DFT results

Na2Co2MnO6 (space group C2/m) was studied in r²SCAN+U, where its θCW equals 1.6 K. Within r²SCAN+U, monoclinic Ca2FeTa2O8 (space group C2/c) is found to have a θCW of 3.4 K.